| formula | symmetry | system | theory | result |
|---|---|---|---|---|
| W3MoSe4S4 | P3m1, trigonal | - | r2SCAN | ordinary refractive index 3.788; n (E ∥ c) 2.442 |
| Ba2InGaO5 | Imma | In vacancy, in the growth that favours it most | r²SCAN with HSE06 band edges | defect formation enthalpy with the Fermi energy at midgap 2.59 eV |
| CsTl2InCl6 | R3, rhombohedral | on the lattice of CsK2InCl6 | PBEsol | computed band gap 3.06 eV |
| Sc17CO6N10 | C2/m, monoclinic | - | r2SCAN | reflectance difference between polarizations at 555 nm 4 points |
| In4As3P | Pmm2 | Ni on In's site | r²SCAN+rVV10, against HSE06's band edges | acceptor ionization energy 0.42 eV; energy separation between the deepest defect level and the nearest band edge 0.21 eV |
| TiP2Se6 | R3 | - | r²SCAN and r²SCAN+rVV10 | highest longitudinal-optic (LO) polar mode frequency 514 1/cm |
| Cr4RuIr3 | I4/mmm, tetragonal | - | r²SCAN + SOC | magnetic anisotropy constant K -14.3 MJ/m³; magnetocrystalline energy -2.4 meV per magnetic atom |
| CsTa2WTeSe3S2 | Pmm2, orthorhombic | - | r2SCAN | atomic volume 28.4 Å³ per atom |
| MnPo | P4/nmm, tetragonal | - | HSE06 | computed band gap 1.80 eV |
| Ca2Pd2Li | Immm, orthorhombic | - | r2SCAN | mass density 4.648 g/cm³; average nearest-neighbor distance 2.770 Å; length of lattice vector a 4.239 Å; b 5.790 Å; c-axis length 8.730 Å; average of the 4 shortest interatomic distances from the Li site 2.597 Å |
| BaSr4Mg5 | P4/mmm, tetragonal | - | r2SCAN | shear elastic modulus 11.4 GPa; elastic modulus 28.7 GPa; Poisson's coefficient ν 0.25; mass density 2.67 g/cm³; bulk modulus under hydrostatic loading 19.5 GPa; universal anisotropy index A^U 2.7 |
| CsTl2VBr8 | P2/m, monoclinic | - | r²SCAN+rVV10 | atomic volume 32.6 Å³ per atom |